{"formula": "V2MoW", "sg": "Pmmm", "xc": "DFT-LDA", "remark": "doubtful: it includes the strain energy of another functional's geometry", "energy of mixing ΔE_mix (reference states: VMo and VW, both in space group Cmmm) [meV/atom]": -0.158}